Formula  Symmetry  Theory  Result
orthorhombic ordered MgGe₀.₅Si₀.₅N₂  No. 31  r2SCAN  strongest Raman line 650 cm-1; strongest Raman line percent of area 20; strongest Raman line efficiency 61 ×10⁻⁹ per cm per sr; total Raman efficiency 310 ×10⁻⁹ per cm per sr; mean electronic permittivity 4.40
K3B6O10Br  R3m  r2SCAN  strongest Raman line 309 cm-1; strongest Raman line percent of area 18; strongest Raman line efficiency 7.6 ×10⁻⁹ per cm per sr; total Raman efficiency 43 ×10⁻⁹ per cm per sr; mean electronic permittivity 2.49
monoclinic ZnSiAsP  No. 9  r2SCAN  strongest Raman line 281 cm-1; strongest Raman line percent of area 28; strongest Raman line efficiency 920 ×10⁻⁹ per cm per sr; total Raman efficiency 3300 ×10⁻⁹ per cm per sr; mean electronic permittivity 10.21
rhombohedral Sr₃LaNb₃O₁₂  No. 146  r2SCAN  strongest Raman line 779 cm-1; strongest Raman line percent of area 27; strongest Raman line efficiency 340 ×10⁻⁹ per cm per sr; total Raman efficiency 1200 ×10⁻⁹ per cm per sr; mean electronic permittivity 4.52
rhombohedral LaMoN₃  No. 161  r2SCAN  strongest Raman line 389 cm-1; strongest Raman line percent of area 28; strongest Raman line efficiency 17000 ×10⁻⁹ per cm per sr; total Raman efficiency 59000 ×10⁻⁹ per cm per sr; mean electronic permittivity 11.79
orthorhombic Cu₂ZnSiSe₂S₂  No. 42  r2SCAN  strongest Raman line 281 cm-1; strongest Raman line percent of area 32; strongest Raman line efficiency 2400 ×10⁻⁹ per cm per sr; total Raman efficiency 7400 ×10⁻⁹ per cm per sr; mean electronic permittivity 7.46
pyrite-type platinum diarsenide  -  r2SCAN  strongest Raman line 206 cm-1; strongest Raman line percent of area 83; strongest Raman line efficiency 13000 ×10⁻⁹ per cm per sr; total Raman efficiency 16000 ×10⁻⁹ per cm per sr; mean electronic permittivity 23.55
rhombohedral Cu₃VTe₃S  No. 160  r2SCAN  strongest Raman line 217 cm-1; strongest Raman line percent of area 39; strongest Raman line efficiency 11000 ×10⁻⁹ per cm per sr; total Raman efficiency 27000 ×10⁻⁹ per cm per sr; mean electronic permittivity 9.48
tetragonal silver orthosilicate (Ag₄SiO₄)  No. 86  r2SCAN  strongest Raman line 279 cm-1; strongest Raman line percent of area 45; strongest Raman line efficiency 1500 ×10⁻⁹ per cm per sr; total Raman efficiency 3300 ×10⁻⁹ per cm per sr; mean electronic permittivity 5.32
Sr(ClO3)2  Fdd2  r2SCAN  strongest Raman line 958 cm-1; strongest Raman line percent of area 28; strongest Raman line efficiency 110 ×10⁻⁹ per cm per sr; total Raman efficiency 400 ×10⁻⁹ per cm per sr; mean electronic permittivity 2.56
Heusler Pd₂TiSn  No. 225  r2SCAN  strongest Raman line 88 cm-1
La3PdGa5O14  P321  r2SCAN  strongest Raman line 549 cm-1; strongest Raman line percent of area 24; strongest Raman line efficiency 220 ×10⁻⁹ per cm per sr; total Raman efficiency 930 ×10⁻⁹ per cm per sr; mean electronic permittivity 4.25